Compound, Space group, Case, Theory, Remark, Result
HfK2O6Re, #225, -, vdW-DF-cx, -, average volume per atom 12.8 Å3/atom
Mg2Pd8Te, #71, -, r2SCAN meta-GGA, -, imaginary dielectric function ε_2 (interband only) at 3 eV 10; imaginary dielectric function ε_2 (interband only) at 5 eV 5.2
Bi2Mg4O, #139, -, r2SCAN meta-GGA, without LO-TO splitting, highest-frequency Γ mode without LO–TO splitting 364 cm⁻¹
MoNbW, #12, -, HSE06 hybrid DFT, -, N(E) within ~0.2 eV of E_F 0.406 states/eV per atom
Cr3O8Te, #186, -, r2SCAN+U, -, site-averaged Cr spin moment (incl. induced contributions) 2.6 μB
NiO4Sr3, #221, lattice parameters set to Sr3PbO4 values, DFT (PBEsol), -, calculated electronic band gap 0.00 eV
Li2SrTe2, #139, -, revTPSS, doubtful, m_e* 0.35 m_0
Zr(PO4)F, C2/c, -, r2SCAN meta-GGA, -, conduction-band Fröhlich electron–phonon coupling constant 4.75; electron polaron binding energy 395 meV; average LO phonon energy 77 meV
HoPm2Se6Tl3, #12, -, r2SCAN+rVV10, -, density of states effective mass for electrons 2.9 m_0; effective conduction band density of states (300 K) 1.3e+20 cm⁻³; splitting between the lowest and second-lowest conduction bands 0.16 eV; hole effective mass m_h* 0.28 m_0; hole density-of-states effective mass 0.30 m_0; effective density of states at the valence band edge at 300 K 4.1e+18 cm⁻³
Cu2FeO7Rh3, #194, -, r2SCAN+U, -, "energy gain ΔE of the lowest spin order identified, collinear or noncollinear, vs. the candidate's own order 19.9 meV per magnetic atom; noncollinear stabilization energy with the crystal structure held fixed 24.5 meV per magnetic atom; angle between the nearest non-collinear spins 120 °; noncollinear (NCL) energy gain ΔE vs. the lowest collinear (CL) state 19.9 meV per magnetic atom; energy lowering from the most stable planar or collinear to a non-coplanar spin structure 0.0 meV per magnetic atom; μ₀M (noncollinearity allowed) 0.00 T"
As2K4Zn, #166, "point defect V_K, growth environment most conducive to this defect, lattice site 6c (0, 0, 0.21)", r2SCAN+rVV10 with HSE06 band edges, further charges may be stable, formation energy ΔE_f with the Fermi level at the center of the bandgap 1.29 eV
Bi3InO7, C2221, -, r2SCAN shifted to the HSE06 gap, -, "calculated absorption onset energy minus bandgap 0.13 eV; E_onset (direct absorption, α = 10/μm) 0.52 eV; direct absorption coefficient at 589 nm 19 per μm; ideal solar cell efficiency for a 0.5 μm thick absorber with direct absorption only 8.2 %"